## Pt₂Cu [C2/m]
DFT (r2SCAN) results
cell volume: 170.3 Å³
number of atoms in the cell: 12

## La4N2Te3 [C2/c]
PET-OMAD-S (machine-learned potential) results
cell volume (36 atoms): 1015 Å³

## Ca2GaSi3 [Imm2]
DFT (r2SCAN) results
cell volume: 247.9 Å³
number of atoms in the cell: 12
volume per atom: 20.66 Å³

## rock-salt NaCl [Fm3̄m]
DFT (PBEsol) results
cell volume: 175.8 Å³
number of atoms in the cell: 8

## CsCdAuS₂ [Cmme]
optB86b-vdW results
cell volume (20 atoms): 555.4 Å³
volume per atom: 27.77 Å³

## PbO [P4/nmm]
r2SCANh results
cell volume (Z = 2): 84.76 Å³

## ordered Na₀.₅Li₀.₅BaP [Ibam]
HSEsol results
cell volume (24 atoms): 618.5 Å³

## Ti₈MnWCo₂ [C2/m]
hybrid DFT (HSE06) results
cell volume (24 atoms): 352.5 Å³
volume per atom: 14.69 Å³

## Tb₂PbO [P4/nmm]
DFT (r2SCAN) results
cell volume: 180.8 Å³
number of atoms in the cell: 8

## LaYO₃ [P2₁/m]
r2SCAN+rVV10 results
cell volume (Z = 2): 185.0 Å³

## BaGeF₆ [R3̄m]
WC results
cell volume (hexagonal axes, 24 atoms): 332.1 Å³
volume per atom: 13.84 Å³

## ordered CuGaSe₀.₅S₀.₅Te [C2]
MACE-MPA-0+D3(BJ) (machine-learned potential) results
cell volume (16 atoms): 374.2 Å³
volume per atom: 23.39 Å³

## TaVNbRu [P4mm]
mBEEF results
cell volume (4 atoms): 61.45 Å³

## SrGaSn₅ [R3̄m]
DFT (r2SCAN) results
cell volume (hexagonal axes, 42 atoms): 1381 Å³
volume per atom: 32.89 Å³

## Be₃SiB₂ [I4̄2d]
DFT (PBE) results
cell volume (24 atoms): 206.9 Å³

## SnSeTe [P3̄m1]
rVV10 results
cell volume: 175.7 Å³
number of atoms in the cell: 6

## Hg₃Zn₃Se₄Te₂ [Cm]
r2SCAN+D3(BJ) results
cell volume: 659.3 Å³
number of formula units Z: 2

## PdGa [P213]
vdW-DF2 results
cell volume (8 atoms): 140.0 Å³
volume per atom: 17.50 Å³

## Ca₃PbSe₄ [I4/mmm]
hybrid DFT (HSE06) results
cell volume (32 atoms): 870.1 Å³
volume per atom: 27.19 Å³

## Li2C2O4·8H2O [P-1]
DFT (r2SCAN) results
cell volume: 238.1 Å³
number of formula units Z: 1
volume per atom: 7.440 Å³

## TlDyTe₂ [R3̄m]
r2SCAN+rVV10 results
cell volume (hexagonal axes): 406.7 Å³
number of atoms in the cell: 12

## Na₂PdH₄ [I4/mmm]
MACE-MPA-0 (machine-learned potential) results
cell volume: 190.8 Å³
number of formula units Z: 2

## PrNi₄Bi₁₂ [Im3̄]
DFT (PBE) results
cell volume (34 atoms): 923.4 Å³

## YAl₃O₆ [C2/c]
hybrid DFT (HSE06) results
cell volume (Z = 4): 425.3 Å³
volume per atom: 10.63 Å³

## LuBiO₂Cl₂ [R3m]
r2SCAN+rVV10 results
cell volume (hexagonal axes): 354.6 Å³
number of atoms in the cell: 18
volume per atom: 19.70 Å³

## GaAlF₆ [C2/m]
r2SCAN+rVV10 results
cell volume: 603.4 Å³
number of formula units Z: 6

## Pd2SeS3 [Pc]
DFT (PBEsol) results
cell volume: 230.6 Å³
number of formula units Z: 2

## rock-salt PbTe
DFT (PBEsol) results
cell volume: 267.0 Å³
number of atoms in the cell: 8

## ordered Cs₀.₅Li₀.₅PuS₂ [Cmcm]
r2SCAN+rVV10 results
cell volume: 824.3 Å³
number of atoms in the cell: 32
volume per atom: 25.76 Å³

## Mg₆Ni₁₆As₇ [Fm3̄m]
DFT (PBE) results
cell volume: 1532 Å³
number of formula units Z: 4

## Zr₃NbFe₄P₄ [Pm]
mBEEF results
cell volume: 159.4 Å³
number of formula units Z: 1

## SnGe₄Pb [P3m1]
PET-OMAD-S (machine-learned potential) results
cell volume (Z = 1): 165.8 Å³